DFT results

Calculations on EuGaSn (P6₃/mmc) with r2SCAN yield a volume of the conventional unit cell of 321.1 Å³, a number of formula units Z of 4 and a volume per atom of 26.76 Å³.